- Y₃Ni₂AuAl₃ (P6̄2m): BLYP density of states within about 0.2 eV of the Fermi energy 0.742 states/eV per atom
- scheelite-type strontium molybdate, La incorporated on the Sr sublattice: r2SCAN with HSE06 band edges (remark: further charges may be stable) no-phonon line energy for hole trapping by the defect in charge state 0 4.01 eV, lattice relaxation energy for hole capture by the 0 charge state 0.96 eV, mean phonon energy of the q → q + 1 hole-capture transition with q = 0 82 meV, lower bound on the Huang–Rhys factor S for hole capture in charge state 0 11.6, classical barrier ΔEb for non-radiative hole capture in the 0 charge state 2.44 eV, peak emission energy Eem for hole capture at charge 0 (if radiative) 3.05 eV
- ordered LaIn₁.₅Ga₀.₅ (Fmmm): r²SCAN atomic volume 28.3 Å^3/atom
- TiNb₅C₃ (R3): HSE density of states within about 0.2 eV of the Fermi energy 0.427 states/eV per atom